r²SCAN+SOC gives TlYS<sub>2</sub> (R-3m, rhombohedral) an intrinsic Seebeck coefficient at 900 K of 396 μV K⁻¹.